Calculated properties

r²SCAN predicts that Ga3RhRu2Sc3 (No. 189) has a Sc 3d PDOS at E_F (states/eV/Sc atom) of 0.59, a Ru 4d PDOS at E_F (states/eV/Ru atom) of 0.58, a Rh 4d PDOS at E_F (states/eV/Rh atom) of 0.39, a Ga 4s PDOS at E_F (states/eV/Ga atom) of 0.041 and a Ga 4p PDOS at E_F (states/eV/Ga atom) of 0.51.
r²SCAN gives UPS (P4/nmm) a U 6d PDOS at E_F (states/eV/U atom) of 0.11, a U 5f PDOS at E_F (states/eV/U atom) of 1.03, a P 3p PDOS at E_F (states/eV/P atom) of 0.14 and a S 3p PDOS at E_F (states/eV/S atom) of 0.049.
r²SCAN predicts that ordered CaIn0.8Ga0.2 (No. 123) has a Ca 3d PDOS at E_F (states/eV/Ca atom) of 0.31, an In 5s PDOS at E_F (states/eV/In atom) of 0.045, an In 5p PDOS at E_F (states/eV/In atom) of 0.47, a Ga 4s PDOS at E_F (states/eV/Ga atom) of 0.042 and a Ga 4p PDOS at E_F (states/eV/Ga atom) of 0.50.
r²SCAN gives GaMg3Rh (No. 59) a Rh 4d PDOS at E_F (states/eV/Rh atom) of 0.57, a Ga 4s PDOS at E_F (states/eV/Ga atom) of 0.095 and a Ga 4p PDOS at E_F (states/eV/Ga atom) of 0.74.
r²SCAN gives A15 SbV3 a V 3d PDOS at E_F (states/eV/V atom) of 0.53, a Sb 5s PDOS at E_F (states/eV/Sb atom) of 0.002 and a Sb 5p PDOS at E_F (states/eV/Sb atom) of 0.013.
r²SCAN gives S8Sc3Zr2 (No. 12) a Sc 3d PDOS at E_F (states/eV/Sc atom) of 0.30, a Zr 4d PDOS at E_F (states/eV/Zr atom) of 0.73 and a S 3p PDOS at E_F (states/eV/S atom) of 0.042.
r²SCAN predicts that La5Mg2Ru3 (I213) has a La 5d PDOS at E_F (states/eV/La atom) of 0.42, a La 4f PDOS at E_F (states/eV/La atom) of 0.044 and a Ru 4d PDOS at E_F (states/eV/Ru atom) of 0.24.
r²SCAN gives In4La6Pt13 (No. 229) a La 5d PDOS at E_F (states/eV/La atom) of 0.64, a La 4f PDOS at E_F (states/eV/La atom) of 0.071, a Pt 5d PDOS at E_F (states/eV/Pt atom) of 0.17, an In 5s PDOS at E_F (states/eV/In atom) of 0.037 and an In 5p PDOS at E_F (states/eV/In atom) of 0.48.
r2SCAN+rVV10 gives IrLa6S2Se3 (No. 12) a La 5d PDOS at E_F (states/eV/La atom) of 0.75, a La 4f PDOS at E_F (states/eV/La atom) of 0.11, an Ir 5d PDOS at E_F (states/eV/Ir atom) of 0.12, a Se 4p PDOS at E_F (states/eV/Se atom) of 0.072 and a S 3p PDOS at E_F (states/eV/S atom) of 0.046.
r²SCAN predicts that IrRhTa6 (No. 200) has a Ta 5d PDOS at E_F (states/eV/Ta atom) of 0.31, a Rh 4d PDOS at E_F (states/eV/Rh atom) of 0.28 and an Ir 5d PDOS at E_F (states/eV/Ir atom) of 0.19.
r²SCAN predicts that Al9CaCr2 (No. 191) has a Ca 3d PDOS at E_F (states/eV/Ca atom) of 0.25, a Cr 3d PDOS at E_F (states/eV/Cr atom) of 0.69 and an Al 3p PDOS at E_F (states/eV/Al atom) of 0.17.
r²SCAN predicts that Ba3In3Zn8 (No. 71) has a Ba 5d PDOS at E_F (states/eV/Ba atom) of 0.98, a Zn 3d PDOS at E_F (states/eV/Zn atom) of 0.007, an In 5s PDOS at E_F (states/eV/In atom) of 0.080 and an In 5p PDOS at E_F (states/eV/In atom) of 0.61.